At the HSE level, Ca on Hf's site in monoclinic HfO2 (P21/c) (remark: shallow levels aren't counted) shows a minimum stable defect charge q of -2 e. At the HSE level, a vacant Si site adjacent to H in an interstitial position in zircon-type hafnium silicate (remark: shallow levels aren't counted) shows a minimum stable defect charge q of -3 e. According to HSE, C on N's site next to Y on Al's site in wurtzite AlN (P63mc) (remark: shallow levels aren't counted) has a minimum stable defect charge q of -1 e. According to HSE, P on N's site next to Sc on Ga's site in wurtzite GaN (P63mc) (remark: shallow levels aren't counted) has a minimum stable defect charge q of 0 e. At the HSE level, a B-for-Ge substitution adjacent to F in an interstitial position in zincblende Si₀.₅Ge₀.₅ (an ordered alloy) (remark: B_Ge–F_i can rearrange into a lower defect; shallow levels aren't counted) shows a minimum stable defect charge q of -2 e. According to HSE, a Ga-for-Si substitution adjacent to a Zr-for-Si substitution in quartz (silica) (No. 154) (remark: shallow levels aren't counted) has a minimum stable defect charge q of -1 e. At the HSE level, a F-for-O substitution adjacent to a N-for-O substitution in magnesium oxide (No. 225) (remark: shallow levels aren't counted) shows a minimum stable defect charge q of 0 e. At the HSE level, a Be-for-In substitution adjacent to a Be-for-In substitution in ZB indium phosphide (remark: shallow levels aren't counted) shows a minimum stable defect charge q of -2 e.